First-principles data

r2SCAN+U predicts that Zr2MoO6 (P-1) (at 600 K) has an intragrain lattice thermal conductivity along a for a grain size of 100 nm of 8.2 W/mK, an intragrain lattice thermal conductivity along b for a grain size of 100 nm of 4.8 W/mK and a phonon thermal conductivity in the c direction inside one 100 nm grain of 6.0 W/mK.

r2SCAN with spin–orbit coupling predicts that Zr2Ni2GaBi (I-42d) (remark: The undoped crystal's own electrons and holes change the coefficient by 10 μV/K or more up to 10¹⁹ per cm³ at 600 K and up to 10²⁰ at 900 K, and the second set's often at heavier doping and lower temperature too. Those values, of which some even have their sign reversed, hang on the gap, and on giving electrons and holes the same relaxation time. HSE06 gives these bands a gap of 0.60 eV) has a σ/τ at zero doping and T = 300 K of 2.6e-05 ×10¹⁸ per Ω m s, a σ/τ at zero doping and T = 600 K of 0.034 ×10¹⁸ per Ω m s and a σ/τ at zero doping and T = 900 K of 0.47 ×10¹⁸ per Ω m s.

r2SCAN predicts that Nd<sub>2</sub>Zn<sub>3</sub>Ge<sub>6</sub> (Cmcm) has a real part of the relative permittivity at 633 nm of 8.9 and a dielectric loss factor ε″ at 633 nm wavelength of 25.

r2SCAN+rVV10 predicts that FrKH<sub>2</sub> (R-3m) has an energy above the convex hull of 23 meV per atom, a crystallographic density D<sub>x</sub> of 4.01 g/cm³ and an energy of formation including the spin-orbit interaction of -0.248 eV per atom.

r2SCAN+U gives Ag<sub>3</sub>NpF<sub>8</sub> (I4/mmm) an imaginary part of the interband dielectric function at 3 eV of 0.58 and an imaginary part of the interband dielectric function at 5 eV of 0.43.

r2SCAN+rVV10 predicts that an Ag<sub>3</sub>CuTeS(10-3) slab (P2<sub>1</sub>) has a surface formation energy of 0.43 J m-2.

r2SCAN gives Ba<sub>2</sub>Pt<sub>3</sub>AuSi<sub>4</sub> (P-4m2) a bare Drude plasma energy of 4.35 eV, a minimum unscreened ħω_p over polarizations of 2.57 eV, a ħω of the lowest plasmon of 12.59 eV, a −ε<sub>1</sub>/ε<sub>2</sub> at 633 nm of 0.44, a solar absorptance α<sub>s</sub> (opaque) of 38 % and a T<sub>lum</sub> (film thickness 10 nm) of 35 %.

r2SCAN shifted to the HSE06 gap predicts that BaAg<sub>2</sub>PdF<sub>6</sub> (C2/m) has an index of refraction at 56° to the a-axis for a wavelength of 589 nm of 1.65, a real part of the refractive index for E ∥ b at 589 nm of 1.72 and a refractive index at 32° from [001] at a wavelength of 589 nm of 1.74.

r2SCAN+rVV10 and r2SCAN predicts that Cu<sub>3</sub>NbTe<sub>3</sub>Se (R3m) has a mean energy of the longitudinal polar phonons of 21 meV.

r2SCAN gives Pt<sub>9</sub>AuAl<sub>2</sub> (P4/mmm) a g(E<sub>F</sub>) of 0.88 per eV per atom.

HSE06 with spin–orbit coupling gives holes in MgSc2HfN4 (P2/m) a maximum power factor per unit relaxation time (PF/τ) for Seebeck magnitudes ≥ 100 μV/K at 300 K of 8.1 ×10¹⁰ W/(m K² s).

r2SCAN predicts that a B32 NaIn(110) slab (terminated by NaIn over NaIn) has a surface formation energy of 0.45 J m-2.